{"compound": "V2O5", "space_group": "Pnma", "system": "O vacancy, site 4c at 0.29 0.25 0.88", "method": "r2SCAN+rVV10 with HSE06 band edges", "remark": "further charges may be stable", "transition level above valence band (+2/+1) [eV]": 2.68, "transition level below conduction band (+2/+1) [eV]": 0.88}
{"compound": "calcium scandium telluride Ca4ScTe5", "space_group": "I4/mmm", "method": "r2SCAN+rVV10", "theoretical band gap [eV]": 0.00}
{"compound": "O4PTm", "space_group": "I41/amd", "method": "HSE06+D3", "highest phonon at Γ with LO-TO splitting [cm⁻¹]": 1228}
{"compound": "calcium copper gold nitride Ca2CuAuN", "space_group": "P4/mmm", "method": "r2SCAN", "formation energy [eV/atom]": -0.67}
{"compound": "scandium cobalt boride ScCoB", "space_group": "Pnma", "method": "r2SCAN", "mean interband ε2 from 800 to 2500 nm": 27}
{"compound": "CsAgSnBr6", "space_group": "P312", "method": "r2SCAN+rVV10", "electron mass (in the ab plane) [m_e]": 1.8, "electron mass (along c) [m_e]": 1.1}
{"compound": "scandium nitride Sc2N", "space_group": "P-3m1", "method": "HSE06", "elastic constant C44 [GPa]": -0.02}
{"compound": "Cl3Mg3P", "space_group": "Pm", "method": "r2SCAN", "static dielectric constant": 5.6}
{"compound": "indium titanium sulfide In2Ti3S6", "space_group": "P-1", "method": "r2SCAN", "mean Bader charge (In) [e]": 0.72, "mean Bader charge (Ti) [e]": 1.77, "mean Bader charge (S) [e]": -1.12}
{"compound": "AsCa2I", "space_group": "P3m1", "system": "[0001], [1-100] shear strain component = +2.25%", "method": "PBEsol", "remark": "doubtful", "electron effective mass [m_e]": 0.73}
{"compound": "hafnium rhodium iridium arsenide Hf2RhIrAs2", "space_group": "Pm", "system": "hydrogen in an interstitial position (H_{i}), in the growth limit that most favours this defect", "method": "r2SCAN with HSE06 band edges", "formation energy with Fermi level in mid gap [eV]": 1.48}
{"compound": "La-Cu-Al compound LaCu9Al2", "space_group": "I41/amd", "method": "r2SCAN", "interband ε2 (3 eV)": 9.7, "interband ε2 (5 eV)": 6.6}